r2SCAN+rVV10 gives C12H18ClNO2 (P21) a VB1–VB2 splitting of 0.00 eV.
r2SCAN+rVV10 predicts that Rb4OIBr (Cmcm, No. 63) has a VB1–VB2 splitting of 0.00 eV.
r²SCAN gives CsNa2Cu3P2 (R-3m, No. 166) a VB1–VB2 splitting of 0.00 eV.
r2SCAN+rVV10 gives Bi2Se2Cl7 (P4/n, No. 85) a VB1–VB2 splitting of 0.00 eV.
r2SCAN+rVV10 predicts that TlTmSe2 (R-3m, No. 166) has a VB1–VB2 splitting of 0.99 eV.
r²SCAN gives hexagonal Pm2O3 a VB1–VB2 splitting of 0.24 eV.
r2SCAN+rVV10 gives CsICl2 (R-3m, No. 166) a VB1–VB2 splitting of 0.21 eV.
r2SCAN+rVV10 predicts that BiCdSe2Br (C2/m) has a VB1–VB2 splitting of 0.05 eV.
r2SCAN+rVV10 gives C4H21NO6 (P21/m) a VB1–VB2 splitting of 0.00 eV.
r²SCAN predicts that TeSe2O6 (P2_1/c, No. 14) has a VB1–VB2 splitting of 1.00 eV.
r²SCAN predicts that Cu2HgSiSe2S2 (Fmm2) has a VB1–VB2 splitting of 0.00 eV.
r2SCAN+rVV10 gives LaAs3S6 (P2_1/m, No. 11) a VB1–VB2 splitting of 0.02 eV.
r2SCAN+rVV10 predicts that C11H13N5O4 (P2_1, No. 4) has a VB1–VB2 splitting of 0.00 eV.
r2SCAN+rVV10 gives C2H2N8O3Pb (C2/c, No. 15) a VB1–VB2 splitting of 0.00 eV.
r2SCAN+rVV10 gives Cs2PuO5 (P4/mmm, No. 123) a VB1–VB2 splitting of 0.00 eV.
r²SCAN gives Sm(HCO2)3 (R3m, No. 160) a VB1–VB2 splitting of 0.00 eV.
r²SCAN gives NaLi2YCl6 (R3, No. 146) a VB1–VB2 splitting of 0.00 eV.
r²SCAN predicts that K3Y2ScO6 (C2/m, No. 12) has a VB1–VB2 splitting of 0.00 eV.
r2SCAN+rVV10 gives Rb2SCl4 (I4/mmm, No. 139) a VB1–VB2 splitting of 0.75 eV.
r2SCAN+rVV10 gives Sn5Se4 (P2_1/c, No. 14) a VB1–VB2 splitting of 0.35 eV.
r²SCAN predicts that CaLaPH2 (Cmcm, No. 63) has a VB1–VB2 splitting of 0.57 eV.
r²SCAN gives RaAuO2 (C2/m, No. 12) a VB1–VB2 splitting of 0.22 eV.
r²SCAN predicts that CsGaBP2O8(OH) (P2_1/c, No. 14) has a VB1–VB2 splitting of 0.00 eV.
r²SCAN predicts that Na4PbF6 (Cmcm, No. 63) has a VB1–VB2 splitting of 0.00 eV.
r²SCAN predicts that SrSnF6 (R-3, No. 148) has a VB1–VB2 splitting of 0.00 eV.
r2SCAN+rVV10 predicts that KCaI3 (Cmcm, No. 63) has a VB1–VB2 splitting of 0.00 eV.
r²SCAN predicts that YScIn2O6 (R3, No. 146) has a VB1–VB2 splitting of 0.00 eV.
r2SCAN+rVV10 gives PbFCl-type CaBrF (P4/nmm, No. 129) a VB1–VB2 splitting of 0.00 eV.
r2SCAN+rVV10 gives RbNaCdSe2 (P3m1) a VB1–VB2 splitting of 0.00 eV.
r²SCAN predicts that BaGe7P12 (R-3, No. 148) has a VB1–VB2 splitting of 0.45 eV.
r²SCAN predicts that Ca3P4 (Fdd2) has a VB1–VB2 splitting of 0.19 eV.
r²SCAN gives RhSbO4 (Imma) a VB1–VB2 splitting of 0.00 eV.